{"formula": "a-Fe₀.₆₁Co₀.₁₆B₀.₁₂Si₀.₁₁", "xc": "r2SCAN", "remark": "a learned potential made the glass", "harmonic heat capacity (100 K) [J/(g K)]": 0.236, "harmonic heat capacity (150 K) [J/(g K)]": 0.336, "harmonic heat capacity (200 K) [J/(g K)]": 0.395, "harmonic heat capacity (250 K) [J/(g K)]": 0.431, "harmonic heat capacity (300 K) [J/(g K)]": 0.454, "harmonic heat capacity (400 K) [J/(g K)]": 0.480}
{"formula": "delafossite AlAgO₂", "sg": "R3̄m", "case": "Be_Al center, in equilibrium with the host's decomposition products", "xc": "r2SCAN with HSE06 band edges", "formation energy with Fermi level at valence band top (charge 0) [eV]": 3.18, "formation energy with Fermi level at valence band top (charge -1) [eV]": 3.34}
{"formula": "Ir7Mn2", "sg": "P-31m", "xc": "PET-OMat-S (machine-learned potential)", "remark": "not the ground state", "lowest optical phonon at the zone centre (negative if imaginary) [cm⁻¹]": 74.68}
{"formula": "TiWSr₂O₆", "sg": "C2/m", "xc": "r2SCAN-L", "density of states within about 0.2 eV of the Fermi level [states/eV per atom]": 0.289}
{"formula": "(101) Rh₂HoGe₂ surface", "sg": "I4/mmm", "case": "outermost layer Rh, subsurface Ge and, on the other side, outermost layer Ho, subsurface Rh", "xc": "r2SCAN", "mean surface energy [J/m²]": 1.69, "mean tensile surface stress averaged over directions [N/m]": 1.0}
{"formula": "CuK₃Sb₂", "sg": "C2/c", "xc": "r2SCAN", "magnetic moment [μB/atom]": 0.00}
{"formula": "Ag2Ga2TeS3", "sg": "C2", "xc": "AMSET without the carriers' screening of phonons (r2SCAN's bands fitted to HSE06's, with spin-orbit coupling)", "share of polar phonons in the pure crystal's scattering of holes at 600 K [%]": 90, "ratio of the best axis's peak power factor with holes at 600 K by AMSET to the worst axis's at that doping": 1.5, "peak power factor with holes at 600 K by AMSET along the best axis [μW/(cm K²)]": 5.8, "conductivity with 10¹⁹ holes per cm³ at 600 K by AMSET [S/cm]": 7, "mobility with 10¹⁹ holes per cm³ at 600 K by AMSET [cm²/(V s)]": 4}
{"formula": "InHgBiS₄", "sg": "Imma", "xc": "r2SCAN+rVV10", "nearest neighbours (Hg–S) [Å]": 2.57, "nearest neighbours (In–S) [Å]": 2.62, "nearest neighbours (Bi–S) [Å]": 2.78}
{"formula": "KClF2", "sg": "R-3m", "case": "(11-20) surface, 10.8 Å film", "xc": "r2SCAN", "surface energy [J/m2]": 0.19}
{"formula": "Li2InAlSe4", "sg": "I-42m", "case": "Pb substituting for In, 1 in 4", "xc": "PBEsol", "substitution energy [eV]": 1.10}
{"formula": "SnZnEu", "sg": "Pnma", "xc": "r2SCAN", "magnetic moment [μB/atom]": 2.35}
{"formula": "AgLa₂P₂O", "sg": "C2/m", "case": "Vac_P center, atomic position 4i: 0.45, 0, 0.55", "xc": "DD-RSH-CAM", "transition level above valence band (+1/0) [eV]": 0.51, "transition level below conduction band (+1/0) [eV]": 0.00}